Calculated properties

LiK₂BS₃ (space group C2, No. 5) was studied in r²SCAN shifted to the HSE06 gap, where its index of refraction at 44° to the a-axis for a wavelength of 589 nm equals 1.79, its index of refraction along b at a wavelength of 589 nm equals 1.97 and its index of refraction at 589 nm for light polarized 29° from the c-axis equals 1.99.

Within DFT-HSE06, SrYAl4 (space group F-43m) (+0.5% biaxial strain in the (110) plane) is found to have a minimum optical phonon frequency ω_min at the Γ point (imaginary modes negative) of 140.5 cm^-1.

Within r²SCAN+U, Ti₃Sm₃O₈Se₂ (space group P2₁/m, No. 11) is found to have an electron effective mass along [010] of 0.89 mₑ, a m_e*[100] of 3.1 mₑ and a m_e* (⊥ ab) of 44 mₑ.

eta-Zn₃Ti₃O was studied in DFT-r2SCAN, where its F_vib including zero-point energy at 50 K equals 43 meV atom⁻¹, its F_vib including zero-point energy at 100 K equals 41 meV atom⁻¹, its F_vib including zero-point energy at 200 K equals 28 meV atom⁻¹, its F_vib including zero-point energy at 298 K equals 5 meV atom⁻¹, its F_vib including zero-point energy at 600 K equals -105 meV atom⁻¹ and its F_vib including zero-point energy at 1000 K equals -310 meV atom⁻¹.

cesium hexafluoroosmate(IV) (Cs₂OsF₆) (space group P3̄m1, No. 164) was studied in DFT-r2SCAN, where its pressure derivative of the band gap equals -4.8 meV/GPa, its calculated band-gap deformation potential dE_g/d ln V equals 0.12 eV, its calculated rate of change of the minimum vertical gap with the natural logarithm of volume equals 0.09 eV, its d ln M/d ln V equals 0.02 and its bulk modulus −V(∂P/∂V) equals 24.9 GPa.

InHfRu₂ (space group P4/mmm, No. 123) was studied in DFT-r2SCAN, where its density of states at the Fermi level equals 0.50 per eV per atom.

Within DFT-r2SCAN, Y8CoGa2 (space group C2/m) is found to have an average local spin moment of cobalt inside atom-centered spheres of 1.49 Bohr magnetons.

Mg₂AuHf (space group F4̄3m, No. 216) was studied in vdW-DF3-opt2, where its Poisson's ratio from the Hill-averaged bulk and shear moduli equals 0.325, its polycrystalline longitudinal elastic wave velocity v_l equals 3.879 km/s, its transverse acoustic velocity v_T in polycrystalline form equals 1.976 km/s and its θ_D from elastic constants equals 247.4 K.